## Al1 Au1 Pt1 (Cmmm, no. 65), (1+1) SL
DFT (PBEsol) results
bulk modulus K: 178 GPa

## Fe5 O8 (P-1, no. 2)
r2SCAN+U results
bulk modulus K: 179 GPa

## Au1 Si1 Y1 (P63mc, no. 186)
DFT (PBEsol) results
bulk modulus K: 99 GPa

## ZrRh4Ir (P4/mmm)
DFT (r2SCAN) results
bulk modulus K: 257 GPa

## B1 C1 P1 Si1 (R3m, no. 160)
DFT (r2SCAN) results
bulk modulus K: 191 GPa

## Zr2PSe2 (R-3m)
r2SCAN+D4 results
bulk modulus K: 46 GPa

## Co2B (I4/mcm)
DFT (r2SCAN) results
bulk modulus K: 281 GPa

## RbBiSTe (R3m)
PET-OMAD-S (machine-learned potential) results
bulk modulus K: 31 GPa

## Cu1 Eu1 F1 Se1 (P4/nmm, no. 129)
DFT (r2SCAN) results
bulk modulus K: 69 GPa

## Cd1 Dy1 (Pm-3m, no. 221)
DFT (r2SCAN) results
bulk modulus K: 63 GPa

## C3 O2 Zr6 (C2/m, no. 12)
DFT (r2SCAN) results
bulk modulus K: 192 GPa

## Al6 Ru1 Si2 (P-62m, no. 189)
DFT (PBEsol) results
bulk modulus K: 107 GPa